First-principles data

Compound & Symmetry & Functional & Result \\
\hline
La2BiNiO6 & P21/c & r²SCAN+U & energy above hull 100 meV/atom; states at Fermi level 0.07 per eV per atom; unenhanced Sommerfeld coefficient 1.8 mJ/(mol K²); density 7.63 g/cm³; formation energy with spin-orbit coupling -2.420 eV/atom \\
SrAg$_{2}$MnBr$_{8}$ & P2/m & r²SCAN+U+rVV10 & energy above hull 62 meV/atom; states at Fermi level 0.41 per eV per atom; unenhanced Sommerfeld coefficient 11.6 mJ/(mol K²); density 4.79 g/cm³ \\
MgRuO$_{4}$ & Pnc2 & r2SCAN meta-GGA & energy above hull 76 meV/atom; cohesive energy 4.80 eV/atom; states at Fermi level 0.28 per eV per atom; unenhanced Sommerfeld coefficient 3.90 mJ/(mol K²); density 4.97 g/cm³ \\
Mg$_{2}$Ir$_{6}$B & Fm$\bar{3}$m & r2SCAN meta-GGA & energy above hull 43 meV/atom; cohesive energy 6.13 eV/atom; states at Fermi level 0.71 per eV per atom; unenhanced Sommerfeld coefficient 15.12 mJ/(mol K²); density 16.04 g/cm³; formation energy with spin-orbit coupling -0.294 eV/atom \\
LaSnBi$_{2}$ & P4/mmm & r²SCAN+rVV10 & energy above hull 59 meV/atom; cohesive energy 3.80 eV/atom; states at Fermi level 0.58 per eV per atom; unenhanced Sommerfeld coefficient 5.52 mJ/(mol K²); density 9.44 g/cm³; formation energy with spin-orbit coupling -0.606 eV/atom \\
MgScTiS4 & Imma & r2SCAN meta-GGA & energy above hull 44 meV/atom; cohesive energy 4.99 eV/atom; states at Fermi level 0.24 per eV per atom; unenhanced Sommerfeld coefficient 4.06 mJ/(mol K²); density 2.80 g/cm³ \\
Ti2NiPdCu2Al2 & P-4m2 & r2SCAN meta-GGA & energy above hull 1 meV/atom; cohesive energy 4.67 eV/atom; states at Fermi level 0.44 per eV per atom; unenhanced Sommerfeld coefficient 8.32 mJ/(mol K²); density 6.76 g/cm³ \\
Hf$_{4}$VSn$_{3}$ & I4/mcm & r2SCAN meta-GGA & energy above hull 56 meV/atom; cohesive energy 5.34 eV/atom; states at Fermi level 0.52 per eV per atom; unenhanced Sommerfeld coefficient 9.92 mJ/(mol K²); density 11.18 g/cm³; formation energy with spin-orbit coupling -0.355 eV/atom \\
HfTaNb$_{3}$ & Cmcm & r2SCAN meta-GGA & energy above hull 63 meV/atom; cohesive energy 6.66 eV/atom; states at Fermi level 1.45 per eV per atom; unenhanced Sommerfeld coefficient 17.05 mJ/(mol K²); density 11.28 g/cm³; formation energy with spin-orbit coupling 0.056 eV/atom \\
Fe$_{5}$Ni$_{6}$Ge & Immm & r2SCAN meta-GGA & energy above hull 21 meV/atom; cohesive energy 4.71 eV/atom; states at Fermi level 0.52 per eV per atom; unenhanced Sommerfeld coefficient 14.8 mJ/(mol K²); density 8.59 g/cm³ \\
Zr$_{3}$CuO & Cmcm & r2SCAN meta-GGA & energy above hull 8 meV/atom; cohesive energy 6.04 eV/atom; states at Fermi level 0.74 per eV per atom; unenhanced Sommerfeld coefficient 8.70 mJ/(mol K²); density 7.14 g/cm³ \\
BaZnGa & Cmce & r2SCAN meta-GGA & energy above hull 44 meV/atom; cohesive energy 2.49 eV/atom; states at Fermi level 0.74 per eV per atom; unenhanced Sommerfeld coefficient 5.25 mJ/(mol K²); density 5.26 g/cm³ \\
NiZnAl$_{4}$ & I4$_{1}$/amd & r2SCAN meta-GGA & energy above hull 9 meV/atom; cohesive energy 3.68 eV/atom; states at Fermi level 0.30 per eV per atom; unenhanced Sommerfeld coefficient 4.26 mJ/(mol K²); density 4.01 g/cm³ \\
Ti$_{4}$Co$_{2}$Ni$_{3}$ & C2/m & r2SCAN meta-GGA & energy above hull 120 meV/atom; cohesive energy 4.98 eV/atom; states at Fermi level 0.66 per eV per atom; unenhanced Sommerfeld coefficient 13.95 mJ/(mol K²); density 6.91 g/cm³ \\
LaNi$_{2}$GaGe & P4/nmm & r2SCAN meta-GGA & energy above hull 0.0 meV/atom; cohesive energy 4.65 eV/atom; states at Fermi level 0.80 per eV per atom; unenhanced Sommerfeld coefficient 9.45 mJ/(mol K²); density 7.71 g/cm³ \\
ZrIn & P4/mmm & r2SCAN meta-GGA & energy above hull 0.0 meV/atom; cohesive energy 4.48 eV/atom; states at Fermi level 0.58 per eV per atom; unenhanced Sommerfeld coefficient 2.72 mJ/(mol K²); density 7.80 g/cm³ \\
IrPdSb & P2$_{1}$/m & r2SCAN meta-GGA & energy above hull 91 meV/atom; cohesive energy 4.84 eV/atom; states at Fermi level 0.20 per eV per atom; unenhanced Sommerfeld coefficient 1.41 mJ/(mol K²); density 13.16 g/cm³; formation energy with spin-orbit coupling -0.225 eV/atom \\
La$_{2}$Au$_{3}$InGa$_{4}$ & P$\bar{4}$m2 & r2SCAN meta-GGA & energy above hull 3 meV/atom; cohesive energy 3.93 eV/atom; states at Fermi level 0.36 per eV per atom; unenhanced Sommerfeld coefficient 8.4 mJ/(mol K²); density 9.84 g/cm³; formation energy with spin-orbit coupling -0.760 eV/atom \\
Ca2Co2GeC & Immm & r2SCAN meta-GGA & energy above hull 66 meV/atom; cohesive energy 4.49 eV/atom; states at Fermi level 0.18 per eV per atom; unenhanced Sommerfeld coefficient 2.58 mJ/(mol K²); density 4.46 g/cm³ \\
LuCo4B4 & P42/nmc & r2SCAN meta-GGA & energy above hull 0.0 meV/atom; states at Fermi level 0.33 per eV per atom; unenhanced Sommerfeld coefficient 7.02 mJ/(mol K²); density 8.91 g/cm³ \\
VCoNi$_{14}$ & Amm2 & r2SCAN meta-GGA & energy above hull 55 meV/atom; cohesive energy 4.66 eV/atom; states at Fermi level 1.13 per eV per atom; unenhanced Sommerfeld coefficient 42.4 mJ/(mol K²); density 9.07 g/cm³ \\
Ti$_{3}$Ni$_{4}$Si$_{4}$ & Immm & r2SCAN meta-GGA & energy above hull 3 meV/atom; cohesive energy 5.46 eV/atom; states at Fermi level 0.17 per eV per atom; unenhanced Sommerfeld coefficient 4.3 mJ/(mol K²); density 5.79 g/cm³ \\
SrCaAu6 & Pm-3 & r2SCAN meta-GGA & energy above hull 104 meV/atom; cohesive energy 3.58 eV/atom; states at Fermi level 0.29 per eV per atom; unenhanced Sommerfeld coefficient 5.44 mJ/(mol K²); density 12.76 g/cm³; formation energy with spin-orbit coupling -0.499 eV/atom \\
LaYTe$_{6}$ & Amm2 & r²SCAN+rVV10 & energy above hull 7 meV/atom; cohesive energy 4.11 eV/atom; states at Fermi level 0.20 per eV per atom; unenhanced Sommerfeld coefficient 3.84 mJ/(mol K²); density 6.62 g/cm³; formation energy with spin-orbit coupling -1.155 eV/atom \\
Ba2GeSbTe5 & Cmc21 & r²SCAN+rVV10 & energy above hull 26 meV/atom; cohesive energy 3.64 eV/atom; states at Fermi level 0.08 per eV per atom; unenhanced Sommerfeld coefficient 1.80 mJ/(mol K²); density 5.75 g/cm³; formation energy with spin-orbit coupling -0.989 eV/atom \\
SnTe2Se & Cmcm & r²SCAN+rVV10 & energy above hull 69 meV/atom; cohesive energy 2.96 eV/atom; states at Fermi level 0.36 per eV per atom; unenhanced Sommerfeld coefficient 3.44 mJ/(mol K²); density 6.16 g/cm³; formation energy with spin-orbit coupling -0.168 eV/atom \\
HfTi$_{2}$Ni$_{9}$ & P4/mmm & r2SCAN meta-GGA & energy above hull 27 meV/atom; cohesive energy 5.25 eV/atom; states at Fermi level 0.16 per eV per atom; unenhanced Sommerfeld coefficient 4.7 mJ/(mol K²); density 9.41 g/cm³; formation energy with spin-orbit coupling -0.452 eV/atom \\
Ba$_{2}$EuReO$_{6}$ & Fm$\bar{3}$m & r2SCAN meta-GGA & energy above hull 0.0 meV/atom; cohesive energy 5.84 eV/atom; states at Fermi level 0.46 per eV per atom; unenhanced Sommerfeld coefficient 10.9 mJ/(mol K²); density 7.66 g/cm³; formation energy with spin-orbit coupling -2.759 eV/atom \\
Pd$_{8}$Au$_{2}$Ge & C2/m & r2SCAN meta-GGA & energy above hull 25 meV/atom; cohesive energy 4.14 eV/atom; states at Fermi level 0.60 per eV per atom; unenhanced Sommerfeld coefficient 15.6 mJ/(mol K²); density 12.91 g/cm³; formation energy with spin-orbit coupling -0.187 eV/atom \\
Sr2Ru5Ga9 & I4/mmm & r2SCAN meta-GGA & energy above hull 50 meV/atom; cohesive energy 4.18 eV/atom; states at Fermi level 0.39 per eV per atom; unenhanced Sommerfeld coefficient 14.7 mJ/(mol K²); density 8.23 g/cm³ \\
LaRhPdSn & P-3m1 & r2SCAN meta-GGA & energy above hull 43 meV/atom; cohesive energy 5.00 eV/atom; states at Fermi level 0.63 per eV per atom; unenhanced Sommerfeld coefficient 5.96 mJ/(mol K²); density 8.92 g/cm³; formation energy with spin-orbit coupling -0.819 eV/atom \\
Eu$_{2}$MgReO$_{6}$ & P2$_{1}$/c & r2SCAN meta-GGA & energy above hull 0.0 meV/atom; cohesive energy 5.84 eV/atom; states at Fermi level 0.72 per eV per atom; unenhanced Sommerfeld coefficient 16.9 mJ/(mol K²); density 8.40 g/cm³; formation energy with spin-orbit coupling -2.773 eV/atom \\